DFT results

DFT (r2SCAN) run on NbCo4Zn [No. 216] finished: Im ε_inter at ħω = 0.5 eV = 94, Im ε_inter at ħω = 0.75 eV = 62, Im ε_inter at ħω = 1 eV = 47, Im ε_inter at ħω = 1.25 eV = 44, Im ε_inter at ħω = 1.5 eV = 34, Im ε_inter at ħω = 2 eV = 22
DFT (r2SCAN) run on MgNi2Sn4 [No. 166] finished: Im ε_inter at ħω = 3 eV = 17, Im ε_inter at ħω = 5 eV = 7.2
DFT (r2SCAN) run on La2CuIn7 [P4mm] finished: Im ε_inter at ħω = 0.5 eV = 77, Im ε_inter at ħω = 0.75 eV = 61, Im ε_inter at ħω = 1 eV = 52, Im ε_inter at ħω = 1.25 eV = 38, Im ε_inter at ħω = 1.5 eV = 30, Im ε_inter at ħω = 2 eV = 27
DFT (r2SCAN) run on MoNi2Si3 [Pmc21] finished: Im ε_inter at ħω = 3 eV = 16, Im ε_inter at ħω = 5 eV = 14
DFT (r2SCAN) run on AcOsAl4Si2 [P4/mmm] finished: Im ε_inter at ħω = 3 eV = 19, Im ε_inter at ħω = 5 eV = 9.4
DFT (r2SCAN) run on La3ZnIn2 [No. 123] finished: Im ε_inter at ħω = 0.5 eV = 31, Im ε_inter at ħω = 0.75 eV = 33, Im ε_inter at ħω = 1 eV = 34, Im ε_inter at ħω = 1.25 eV = 35, Im ε_inter at ħω = 1.5 eV = 32, Im ε_inter at ħω = 2 eV = 24
DFT (r2SCAN) run on Y3Ni2Si3 [No. 63] finished: Im ε_inter at ħω = 0.5 eV = 42, Im ε_inter at ħω = 0.75 eV = 33, Im ε_inter at ħω = 1 eV = 25, Im ε_inter at ħω = 1.25 eV = 22, Im ε_inter at ħω = 1.5 eV = 19, Im ε_inter at ħω = 2 eV = 14
DFT (r2SCAN) run on Sc3AgC [No. 167] finished: Im ε_inter at ħω = 0.5 eV = 33, Im ε_inter at ħω = 0.75 eV = 22, Im ε_inter at ħω = 1 eV = 15, Im ε_inter at ħω = 1.25 eV = 13, Im ε_inter at ħω = 1.5 eV = 12, Im ε_inter at ħω = 2 eV = 14
DFT (r2SCAN) run on Y4O [Pm-3m] finished: Im ε_inter at ħω = 3 eV = 8.5, Im ε_inter at ħω = 5 eV = 3.7
DFT (r2SCAN) run on PdRhTe [No. 62] finished: Im ε_inter at ħω = 3 eV = 10, Im ε_inter at ħω = 5 eV = 5.4
DFT (r2SCAN) run on Ag2Au4Ga3 [No. 64] finished: Im ε_inter at ħω = 3 eV = 8.1, Im ε_inter at ħω = 5 eV = 4.3
DFT (r2SCAN) run on Ta3MnGa2C2 [P3m1] finished: Im ε_inter at ħω = 3 eV = 17, Im ε_inter at ħω = 5 eV = 12
DFT (r2SCAN) run on Ta5Ga2Sn [I4/mcm] finished: Im ε_inter at ħω = 0.5 eV = 41, Im ε_inter at ħω = 0.75 eV = 30, Im ε_inter at ħω = 1 eV = 33, Im ε_inter at ħω = 1.25 eV = 29, Im ε_inter at ħω = 1.5 eV = 26, Im ε_inter at ħω = 2 eV = 17
DFT (r2SCAN) run on HfNi2Zn [No. 194] finished: Im ε_inter at ħω = 3 eV = 11, Im ε_inter at ħω = 5 eV = 8.0
DFT (r2SCAN) run on LaPdAg [No. 62] finished: Im ε_inter at ħω = 0.5 eV = 71, Im ε_inter at ħω = 0.75 eV = 48, Im ε_inter at ħω = 1 eV = 32, Im ε_inter at ħω = 1.25 eV = 22, Im ε_inter at ħω = 1.5 eV = 17, Im ε_inter at ħω = 2 eV = 13
DFT (r2SCAN) run on MnFeZn6 [No. 123] finished: Im ε_inter at ħω = 0.5 eV = 49, Im ε_inter at ħω = 0.75 eV = 23, Im ε_inter at ħω = 1 eV = 16, Im ε_inter at ħω = 1.25 eV = 11, Im ε_inter at ħω = 1.5 eV = 8.2, Im ε_inter at ħω = 2 eV = 15
DFT (r2SCAN) run on Ca2Au3Ga4Bi [P-4m2] finished: Im ε_inter at ħω = 0.5 eV = 75, Im ε_inter at ħω = 0.75 eV = 68, Im ε_inter at ħω = 1 eV = 41, Im ε_inter at ħω = 1.25 eV = 30, Im ε_inter at ħω = 1.5 eV = 23, Im ε_inter at ħω = 2 eV = 17
DFT (r2SCAN) run on MnCoAl5 [No. 123] finished: Im ε_inter at ħω = 3 eV = 17, Im ε_inter at ħω = 5 eV = 12
DFT (r2SCAN) run on Pd4CuAu4 [I4/mmm] finished: Im ε_inter at ħω = 0.5 eV = 29, Im ε_inter at ħω = 0.75 eV = 28, Im ε_inter at ħω = 1 eV = 30, Im ε_inter at ħω = 1.25 eV = 27, Im ε_inter at ħω = 1.5 eV = 21, Im ε_inter at ħω = 2 eV = 15
DFT (r2SCAN) run on Ba2Sr2PdAu2 [No. 12] finished: Im ε_inter at ħω = 3 eV = 5.0, Im ε_inter at ħω = 5 eV = 4.0
DFT (r2SCAN) run on Ru2NbSn [No. 139] finished: Im ε_inter at ħω = 0.5 eV = 4.9, Im ε_inter at ħω = 0.75 eV = 6.2, Im ε_inter at ħω = 1 eV = 9.8, Im ε_inter at ħω = 1.25 eV = 11, Im ε_inter at ħω = 1.5 eV = 19, Im ε_inter at ħω = 2 eV = 25
DFT (r2SCAN) run on TaMn3Rh4 [No. 123] finished: Im ε_inter at ħω = 0.5 eV = 30, Im ε_inter at ħω = 0.75 eV = 30, Im ε_inter at ħω = 1 eV = 37, Im ε_inter at ħω = 1.25 eV = 42, Im ε_inter at ħω = 1.5 eV = 39, Im ε_inter at ħω = 2 eV = 26
DFT (r2SCAN) run on Y3Cu4Si2 [No. 189] finished: Im ε_inter at ħω = 0.5 eV = 22, Im ε_inter at ħω = 0.75 eV = 16, Im ε_inter at ħω = 1 eV = 21, Im ε_inter at ħω = 1.25 eV = 17, Im ε_inter at ħω = 1.5 eV = 18, Im ε_inter at ħω = 2 eV = 14
DFT (r2SCAN) run on La3Ni2PtZn3 [No. 189] finished: Im ε_inter at ħω = 0.5 eV = 101, Im ε_inter at ħω = 0.75 eV = 55, Im ε_inter at ħω = 1 eV = 35, Im ε_inter at ħω = 1.25 eV = 32, Im ε_inter at ħω = 1.5 eV = 25, Im ε_inter at ħω = 2 eV = 16
DFT (r2SCAN) run on Au3Sn2Sb [No. 15] finished: Im ε_inter at ħω = 0.5 eV = 57, Im ε_inter at ħω = 0.75 eV = 47, Im ε_inter at ħω = 1 eV = 41, Im ε_inter at ħω = 1.25 eV = 35, Im ε_inter at ħω = 1.5 eV = 33, Im ε_inter at ħω = 2 eV = 20
DFT (r2SCAN) run on Sc4Pt7Ga6 [No. 229] finished: Im ε_inter at ħω = 0.5 eV = 36, Im ε_inter at ħω = 0.75 eV = 19, Im ε_inter at ħω = 1 eV = 20, Im ε_inter at ħω = 1.25 eV = 19, Im ε_inter at ħω = 1.5 eV = 34, Im ε_inter at ħω = 2 eV = 20
DFT (r2SCAN) run on YAgGa2 [Cmcm] finished: Im ε_inter at ħω = 0.5 eV = 27, Im ε_inter at ħω = 0.75 eV = 42, Im ε_inter at ħω = 1 eV = 26, Im ε_inter at ħω = 1.25 eV = 23, Im ε_inter at ħω = 1.5 eV = 28, Im ε_inter at ħω = 2 eV = 21
DFT (r2SCAN) run on Sr2Cu5Zn4 [No. 69] finished: Im ε_inter at ħω = 3 eV = 5.6, Im ε_inter at ħω = 5 eV = 4.4
DFT (r2SCAN) run on SrLaPt8B2 [P6/mmm] finished: Im ε_inter at ħω = 0.5 eV = 68, Im ε_inter at ħω = 0.75 eV = 43, Im ε_inter at ħω = 1 eV = 35, Im ε_inter at ħω = 1.25 eV = 36, Im ε_inter at ħω = 1.5 eV = 21, Im ε_inter at ħω = 2 eV = 21
DFT (r2SCAN) run on Ta3CSb [No. 63] finished: Im ε_inter at ħω = 0.5 eV = 66, Im ε_inter at ħω = 0.75 eV = 53, Im ε_inter at ħω = 1 eV = 41, Im ε_inter at ħω = 1.25 eV = 35, Im ε_inter at ħω = 1.5 eV = 25, Im ε_inter at ħω = 2 eV = 19
r2SCAN+rVV10 run on Ba2Pd2As [No. 12] finished: Im ε_inter at ħω = 3 eV = 8.2, Im ε_inter at ħω = 5 eV = 4.6
DFT (r2SCAN) run on Ru4PtGa5 [No. 123] finished: Im ε_inter at ħω = 0.5 eV = 57, Im ε_inter at ħω = 0.75 eV = 28, Im ε_inter at ħω = 1 eV = 17, Im ε_inter at ħω = 1.25 eV = 8.6, Im ε_inter at ħω = 1.5 eV = 7.3, Im ε_inter at ħω = 2 eV = 9.0